First-principles data

In<sub>2</sub>Se<sub>2</sub>S (I4<sub>1</sub>/amd, no. 141) / r²SCAN+rVV10 / volume of the unit cell (Z = 16) 2130 Å³
Bi2STeCl2 (P3m1) / r²SCAN+D3(BJ)-ATM / volume of the unit cell (6 atoms) 184.7 Å³
GaIn<sub>3</sub>AsSb<sub>3</sub> (Cm, no. 8) / r²SCAN / volume of the unit cell 511.3 Å³ / number of formula units Z 2
LuAgTe2 (P21/m) / r²SCAN+rVV10 / volume of the unit cell 235.4 Å³ / number of formula units Z 2
P<sub>8</sub>Se<sub>3</sub>S (P1, no. 1) / r²SCAN+D3(BJ) / volume of the unit cell (12 atoms) 278.8 Å³
SnAu (I4/mmm, no. 139) / r²SCAN / volume of the unit cell 185.8 Å³ / number of formula units Z 4
TiHfSi<sub>2</sub> (P2<sub>1</sub>/m, no. 11) / GGA-PBE / volume of the unit cell 128.9 Å³ / number of atoms in the cell 8
NbBaAsO<sub>6</sub> (P312, no. 149) / r²SCAN / volume of the unit cell 132.4 Å³ / number of formula units Z 1 / volume per atom 14.71 Å³
Ni2Co3Pd (P-6m2) / r²SCAN+rVV10 / volume of the unit cell (Z = 1) 68.26 Å³
Fe<sub>9</sub>Lu<sub>2</sub>Er (R-3m, no. 166) / r²SCAN / volume of the unit cell (hexagonal axes) 544.7 Å³ / number of atoms in the cell 36
RhTi (P4/mmm, no. 123) / LDA / volume of the unit cell (2 atoms) 28.16 Å³
AlB2-type TaB<sub>2</sub> / PET-MAD-S 1.6 (machine-learned potential) / volume of the unit cell 27.37 Å³ / number of formula units Z 1
NbCuLiBr<sub>7</sub> (C2/m, no. 12) / r²SCAN+rVV10 / volume of the unit cell (40 atoms) 1079 Å³
Au<sub>5</sub>AgSb (P4/mmm, no. 123) / r²SCAN / volume of the unit cell 137.5 Å³ / number of formula units Z 1
Zr8Pb5C6 (R3m) / r²SCAN / volume of the unit cell (hexagonal axes, 57 atoms) 1049 Å³ / volume per atom 18.41 Å³
Pd2NbIn (Fm-3m) / r²SCAN / volume of the unit cell 271.2 Å³ / number of atoms in the cell 16